First-principles data

Crystal, Symmetry, System, Method, Remark, Result
GaNiTa4, I422, -, r2SCAN, -, Drude plasma energy ħΩ_p 3.19 eV; rms band velocity at the Fermi level 2.60 ×10⁵ m/s; bulk resistivity × electron mean free path 13.5 ×10⁻¹⁶ Ω m²; minimum plasma frequency 3.17 eV; maximum plasma energy ħω_p 3.22 eV; resistivity scaling figure of merit ρλ for the best axis 13.1 ×10⁻¹⁶ Ω m²
Sn5Se7, C2/m, electrons, HSE06 with spin–orbit coupling, -, S at carrier concentration 1e+20 cm⁻³ and T = 300 K -11 μV/K; S at carrier concentration 1e+21 cm⁻³ and T = 300 K -25 μV/K
PtSSe/Mo0.75W0.25Te2 van der Waals heterostructure, -, -, HSE06 with r2SCAN's spin-orbit shift, -, theoretical bandgap of Mo0.75W0.25Te2 1.328 eV; theoretical bandgap of PtSSe 2.111 eV
Ga2V4CN, P-3m1, -, r2SCAN, -, nitrogen electric field gradient (Vzz) -0.02 ×10²¹ V/m²
CrV2B6, P6/mmm, -, rMS-RPBEl, doubtful: it includes the strain energy of another functional's geometry, enthalpy of formation -0.59 eV atom⁻¹
PtSnTe4, Imma, -, PET-MAD-S 1.6 (machine-learned potential), -, wavenumber of the lowest-lying optical phonon at the Brillouin zone centre (negative if imaginary) 45.35 cm-1
Pd3Zr3Mg2, P63/mcm, -, r2SCAN, -, "ħω_p,a 2.5 eV; Drude plasma energy ħω_p in the c direction 3.4 eV"
Cd3ZnS3Se, P4/mmm, -, HSEsol, -, theoretical electronic band gap 0.00 eV